Simulation summary

compound, space group, method, splitting between the top valence band and the next same-spin band [eV]
TlMgMnCl5, C2/c, r2SCAN+U+rVV10, 0.02